HSE06+SOC gives electrons in Pb2VO2F5 (P-1) a Seebeck coefficient at 600 K and a carrier concentration of 1e+18 cm⁻³ of -745 μV K⁻¹, a Seebeck coefficient at 600 K and a carrier concentration of 1e+19 cm⁻³ of -547 μV K⁻¹, a Seebeck coefficient at 600 K and a carrier concentration of 1e+20 cm⁻³ of -348 μV K⁻¹ and a Seebeck coefficient at 600 K and a carrier concentration of 1e+21 cm⁻³ of -151 μV K⁻¹. HSE06+SOC predicts that electron transport in CuAgLa$_2$O$_2$S$_2$ (P$\bar{4}$m2) has a Seebeck coefficient at 600 K and a carrier concentration of 1e+18 cm⁻³ of -462 μV K⁻¹, a Seebeck coefficient at 600 K and a carrier concentration of 1e+19 cm⁻³ of -269 μV K⁻¹ and a Seebeck coefficient at 600 K and a carrier concentration of 1e+20 cm⁻³ of -106 μV K⁻¹. r2SCAN+SOC predicts that electrons in RbInTe2 (I4/mcm) has a Seebeck coefficient at 600 K and a carrier concentration of 1e+18 cm⁻³ of -472 μV K⁻¹, a Seebeck coefficient at 600 K and a carrier concentration of 1e+19 cm⁻³ of -283 μV K⁻¹, a Seebeck coefficient at 600 K and a carrier concentration of 1e+20 cm⁻³ of -148 μV K⁻¹ and a Seebeck coefficient at 600 K and a carrier concentration of 1e+21 cm⁻³ of -69 μV K⁻¹. r2SCAN+SOC predicts that electrons in MgHfPt2Sb2 (I-42d) (remark: The undoped crystal's own electrons and holes change the coefficient by 10 μV/K or more up to 10¹⁸ per cm³ at 300 K, up to 10¹⁹ at 600 K and up to 10²⁰ at 900 K, and the second set's often at heavier doping and lower temperature too. Those values, of which some even have their sign reversed, hang on the gap, and on giving electrons and holes the same relaxation time. HSE06 gives these bands a gap of 0.07 eV) has a Seebeck coefficient at 600 K and a carrier concentration of 1e+18 cm⁻³ of -9 μV K⁻¹, a Seebeck coefficient at 600 K and a carrier concentration of 1e+19 cm⁻³ of -93 μV K⁻¹ and a Seebeck coefficient at 600 K and a carrier concentration of 1e+20 cm⁻³ of -92 μV K⁻¹. r2SCAN+SOC gives electron transport in rock salt DyP (remark: The undoped crystal's own electrons and holes change the coefficient by 10 μV/K or more up to 10²⁰ per cm³ at 300 K, up to 10²⁰ at 600 K and up to 10²¹ at 900 K, and the second set's often at heavier doping and lower temperature too. Those values hang on the overlap, and on giving electrons and holes the same relaxation time. r2SCAN can close a real gap. In the DFT code and without spin-orbit coupling, HSE06 gives these bands no gap) a Seebeck coefficient at 600 K and a carrier concentration of 1e+18 cm⁻³ of -9 μV K⁻¹, a Seebeck coefficient at 600 K and a carrier concentration of 1e+19 cm⁻³ of -9 μV K⁻¹, a Seebeck coefficient at 600 K and a carrier concentration of 1e+20 cm⁻³ of -11 μV K⁻¹ and a Seebeck coefficient at 600 K and a carrier concentration of 1e+21 cm⁻³ of -27 μV K⁻¹. r2SCAN+SOC gives electron transport in HfBa$_4$O$_6$ (R$\bar{3}$c) a Seebeck coefficient at 600 K and a carrier concentration of 1e+18 cm⁻³ of -725 μV K⁻¹, a Seebeck coefficient at 600 K and a carrier concentration of 1e+19 cm⁻³ of -527 μV K⁻¹, a Seebeck coefficient at 600 K and a carrier concentration of 1e+20 cm⁻³ of -330 μV K⁻¹ and a Seebeck coefficient at 600 K and a carrier concentration of 1e+21 cm⁻³ of -139 μV K⁻¹. r2SCAN+SOC gives electron transport in CuSrSbOSe$_2$ (P2$_1$/m) (remark: The undoped crystal's own electrons and holes change the coefficient by 10 μV/K or more up to 10¹⁸ per cm³ at 900 K, and the second set's often at heavier doping and lower temperature too. Those values hang on the gap, and on giving electrons and holes the same relaxation time. r2SCAN usually makes a gap too narrow. HSE06 gives these bands a gap of 1.78 eV) a Seebeck coefficient at 600 K and a carrier concentration of 1e+18 cm⁻³ of -586 μV K⁻¹, a Seebeck coefficient at 600 K and a carrier concentration of 1e+19 cm⁻³ of -388 μV K⁻¹, a Seebeck coefficient at 600 K and a carrier concentration of 1e+20 cm⁻³ of -194 μV K⁻¹ and a Seebeck coefficient at 600 K and a carrier concentration of 1e+21 cm⁻³ of -47 μV K⁻¹. r2SCAN+SOC gives electron transport in CrRb$_2$O$_4$ (Pnma) (remark: The electrons are so heavy that they may hop rather than move in bands, which the calculation assumes) a Seebeck coefficient at 600 K and a carrier concentration of 1e+18 cm⁻³ of -811 μV K⁻¹, a Seebeck coefficient at 600 K and a carrier concentration of 1e+19 cm⁻³ of -613 μV K⁻¹, a Seebeck coefficient at 600 K and a carrier concentration of 1e+20 cm⁻³ of -414 μV K⁻¹ and a Seebeck coefficient at 600 K and a carrier concentration of 1e+21 cm⁻³ of -215 μV K⁻¹. HSE06+SOC gives electron transport in LuO$_2$H$_2$Cl (P2$_1$/m) a Seebeck coefficient at 600 K and a carrier concentration of 1e+18 cm⁻³ of -586 μV K⁻¹, a Seebeck coefficient at 600 K and a carrier concentration of 1e+19 cm⁻³ of -388 μV K⁻¹, a Seebeck coefficient at 600 K and a carrier concentration of 1e+20 cm⁻³ of -202 μV K⁻¹ and a Seebeck coefficient at 600 K and a carrier concentration of 1e+21 cm⁻³ of -74 μV K⁻¹. r2SCAN+SOC predicts that electron transport in ZrBaO$_3$ (Imma) has a Seebeck coefficient at 600 K and a carrier concentration of 1e+18 cm⁻³ of -635 μV K⁻¹, a Seebeck coefficient at 600 K and a carrier concentration of 1e+19 cm⁻³ of -437 μV K⁻¹, a Seebeck coefficient at 600 K and a carrier concentration of 1e+20 cm⁻³ of -248 μV K⁻¹ and a Seebeck coefficient at 600 K and a carrier concentration of 1e+21 cm⁻³ of -98 μV K⁻¹. r2SCAN+SOC predicts that electron transport in TiCaTeO$_6$ (P$\bar{3}$1c) has a Seebeck coefficient at 600 K and a carrier concentration of 1e+18 cm⁻³ of -660 μV K⁻¹, a Seebeck coefficient at 600 K and a carrier concentration of 1e+19 cm⁻³ of -462 μV K⁻¹, a Seebeck coefficient at 600 K and a carrier concentration of 1e+20 cm⁻³ of -266 μV K⁻¹ and a Seebeck coefficient at 600 K and a carrier concentration of 1e+21 cm⁻³ of -85 μV K⁻¹. HSE06+SOC gives electrons in As2Te3O11 (P-1) a Seebeck coefficient at 600 K and a carrier concentration of 1e+18 cm⁻³ of -624 μV K⁻¹, a Seebeck coefficient at 600 K and a carrier concentration of 1e+19 cm⁻³ of -426 μV K⁻¹, a Seebeck coefficient at 600 K and a carrier concentration of 1e+20 cm⁻³ of -231 μV K⁻¹ and a Seebeck coefficient at 600 K and a carrier concentration of 1e+21 cm⁻³ of -79 μV K⁻¹.